Computed values

compound	symmetry	functional	result
HfPd6Sn	P4/mmm	DFT (r2SCAN)	n(Hf 5d) per atom summed over filled states 2.7; centroid of the occupied Hf 5d PDOS (EF = 0) -3.43 eV; n(Pd 4d) per atom summed over filled states 9.3; centroid of the occupied Pd 4d PDOS (EF = 0) -3.22 eV; n(Sn 5s) per atom summed over filled states 1.4; centroid of the occupied Sn 5s PDOS (EF = 0) -7.78 eV
IrSi3As2	P1	DFT (r2SCAN)	n(Ir 5d) per atom summed over filled states 8.1; normalized first moment of the occupied Ir 5d projected density of states about the VBM -3.11 eV; n(Si 3p) per atom summed over filled states 2.6; normalized first moment of the occupied Si 3p projected density of states about the VBM -3.74 eV; n(As 4s) per atom summed over filled states 1.5; normalized first moment of the occupied As 4s projected density of states about the VBM -11.10 eV
NiReF6	R-3	r2SCAN+U	n(Ni 3d) per atom summed over filled states 8.1; normalized first moment of the occupied Ni 3d projected density of states about the VBM -3.62 eV; n(Re 5d) per atom summed over filled states 4.3; normalized first moment of the occupied Re 5d projected density of states about the VBM -3.41 eV; n(F 2p) per atom summed over filled states 5.6; normalized first moment of the occupied F 2p projected density of states about the VBM -5.39 eV
C16H9N3O2	Cc	r2SCAN+rVV10	n(C 2p) per atom summed over filled states 2.7; normalized first moment of the occupied C 2p projected density of states about the VBM -4.41 eV; n(H 1s) per atom summed over filled states 0.7; normalized first moment of the occupied H 1s projected density of states about the VBM -5.17 eV; n(O 2p) per atom summed over filled states 4.6; normalized first moment of the occupied O 2p projected density of states about the VBM -2.85 eV
Au8Zn2Sb	C2/m	DFT (r2SCAN)	n(Au 5d) per atom summed over filled states 9.8; centroid of the occupied Au 5d PDOS (EF = 0) -4.61 eV; n(Zn 3d) per atom summed over filled states 10; centroid of the occupied Zn 3d PDOS (EF = 0) -7.74 eV; n(Sb 5s) per atom summed over filled states 1.9; centroid of the occupied Sb 5s PDOS (EF = 0) -9.36 eV
Y4Pd3Pt	Pm	DFT (r2SCAN)	n(Y 4d) per atom summed over filled states 1.9; centroid of the occupied Y 4d PDOS (EF = 0) -2.37 eV; n(Pd 4d) per atom summed over filled states 9.3; centroid of the occupied Pd 4d PDOS (EF = 0) -3.40 eV; n(Pt 5d) per atom summed over filled states 9.0; centroid of the occupied Pt 5d PDOS (EF = 0) -3.55 eV
C6H12CuN4OS2	Cc	r2SCAN+rVV10	n(Cu 3d) per atom summed over filled states 9.3; normalized first moment of the occupied Cu 3d projected density of states about the VBM -2.17 eV; n(C 2p) per atom summed over filled states 2.6; normalized first moment of the occupied C 2p projected density of states about the VBM -5.17 eV; n(O 2p) per atom summed over filled states 4.7; normalized first moment of the occupied O 2p projected density of states about the VBM -4.37 eV
C5H16CdCl2O9P2	P-1	r2SCAN+rVV10	n(Cd 4d) per atom summed over filled states 10; normalized first moment of the occupied Cd 4d projected density of states about the VBM -5.51 eV; n(H 1s) per atom summed over filled states 0.6; normalized first moment of the occupied H 1s projected density of states about the VBM -4.64 eV; n(C 2p) per atom summed over filled states 3.0; normalized first moment of the occupied C 2p projected density of states about the VBM -3.98 eV